First-principles data

Compound; Symmetry; Case; Functional; Result
Al3BAs3Sb; P3m1, no. 156; -; MACE-MPA-0 (machine-learned potential); lowest ω_opt(Γ) (< 0 if imaginary) 52.00 cm-1
B2NP; Pmc21; -; DFT (PBEsol); lowest ω_opt(Γ) (< 0 if imaginary) 242.4 cm-1
Ca4N2ClI; R-3m, no. 166; -; DFT (PBEsol); "lowest ω_opt(Γ) (< 0 if imaginary) 64.08 cm-1; ⟨ε_∞⟩ 5.307; average lattice thermal conductivity at 300 K 4.037 W m⁻¹ K⁻¹; lattice thermal conductivity perpendicular to the c axis at 300 K 5.316 W m⁻¹ K⁻¹; c-axis κ_lat at 300 K 1.477 W m⁻¹ K⁻¹; isotopically pure lattice thermal conductivity κ_pure at 300 K, averaged over x, y and z 4.086 W m⁻¹ K⁻¹"
InGaAl2N4; P3m1, no. 156; -; DFT (PBEsol); "lowest ω_opt(Γ) (< 0 if imaginary) 82.16 cm-1; average lattice thermal conductivity at 300 K 83.12 W m⁻¹ K⁻¹; lattice thermal conductivity perpendicular to the c axis at 300 K 102.2 W m⁻¹ K⁻¹; c-axis κ_lat at 300 K 45.04 W m⁻¹ K⁻¹; isotopically pure lattice thermal conductivity κ_pure at 300 K, averaged over x, y and z 86.31 W m⁻¹ K⁻¹"
LuO2; C2/m, no. 12; -; r2SCAN meta-GGA; "lowest ω_opt(Γ) (< 0 if imaginary) 103.8 cm-1; ⟨ε_∞⟩ 3.973; static refractive index n(0) averaged over directions 1.993"
CaMgTl2BrCl5; P1, no. 1; -; DFT (PBEsol); "lowest ω_opt(Γ) (< 0 if imaginary) 17.24 cm-1; ⟨ε_∞⟩ 3.815; static refractive index n(0) averaged over directions 1.953"
Zr3GeO8; Pmmm, no. 47; -; r2SCAN meta-GGA; "lowest ω_opt(Γ) (< 0 if imaginary) 67.70 cm-1; ⟨ε_∞⟩ 4.694; static refractive index n(0) averaged over directions 2.167"
Hf2RuCu; Fm-3m, no. 225; +1.6% uniaxial strain parallel to [110]; PET-OMAD-S (machine-learned potential); lowest ω_opt(Γ) (< 0 if imaginary) 83.52 cm-1